First-principles data

melt-quenched amorphous Se-As-Ge-Te (32 at.% As, 22 at.% Ge and 7.8 at.% Te, balance Se) / HSE06 (remark: a learned potential made the glass) / calculated gap without tail states: 1.855 eV
amorphous Si17Sb14Te69 / HSE06 (remark: a learned potential made the glass) / calculated gap without tail states: 1.536 eV
amorphous As33Si17Se26.5Te23.5 / HSE06 (remark: a learned potential made the glass) / calculated gap without tail states: 1.934 eV
melt-quenched amorphous Ge-Se-Si-Te-Sb (29.5 at.% Se, 13 at.% Si, 11.5 at.% Te and 11 at.% Sb, balance Ge) / HSE06 (remark: a learned potential made the glass) / calculated gap without tail states: 1.527 eV